When ReMn3Sr4Si4 in I-42m is calculated with r²SCAN (remark: another spin order may be lower), the magnetic moment per formula unit is 10.08 μB.
We ran HSE03 on FeLa2BaO6 in R-3 (remark: another spin order may be lower) and found that its net moment per formula unit is 2.0 μB.
We ran r2SCAN+U on MnFeIn2O6 in Pnma and found that its magnetic moment per formula unit is 0.00 μB.
When Fe2Te3 in C2/m is calculated with r2SCAN+rVV10, the total spin moment is 0.00 μB/formula unit.
We ran LDA on CrO in P-62m (remark: not the ground state) and found that its total magnetic moment is 2.04 μB per formula unit.
When BiVO3 in Pm-3m is calculated with r2SCAN+SOC (remark: not the ground state), the net magnetic moment is 1.62 μB per formula unit.
We ran PBEsol on Sr2NiF6 in Cmce (remark: another spin order may be lower) and found that its magnetic moment per formula unit is 2.00 μB.
When NaCa3ZnAsSe3 in P4/nmm is calculated with r2SCAN+rVV10, the total spin moment per formula unit is 0.00 μB.
When Zn4ZrMg in F-43m is calculated with r²SCAN, the net magnetic moment is 0.00 μB per formula unit.
We ran HSE06 on chalcopyrite ZnGeAs2 in I-42d and found that its net magnetic moment is 0.00 μB per formula unit.
When Al4RhSrGe2 in P4/mmm is calculated with r²SCAN, the net moment is 0.00 μB/formula unit.
We ran r²SCAN on RuCa2SbO6 in C2/m (remark: another spin order may be lower) and found that its total spin moment per formula unit is 1.0 μB.
We ran PBE on palmierite-type Nb2Ba3O8 in R-3m and found that its net moment is 0.00 μB/formula unit.
When Zn2GeO3 in P-1 is calculated with r²SCAN, the net magnetic moment is 0.00 μB/formula unit.
When RbLiAu2Te2 in Cmme is calculated with r2SCAN+rVV10, the total magnetic moment is 0.00 μB per formula unit.
When Ag2S2O5 in C2 is calculated with r2SCAN+rVV10, the total spin moment is 0.00 μB/formula unit.